Simulation summary

ordered AgTe0.5Se1.5 (Immm, No. 71)
functional: r²SCAN
unscreened plasma energy of free electrons: 3.21 eV
least unscreened plasma energy over polarisations: 2.66 eV
lowest plasmon: 16.25 eV
sunlight absorbed by an opaque piece: 36 %
daylight through a 10 nm film: 14 %
width of hyperbolic range: 0.10 eV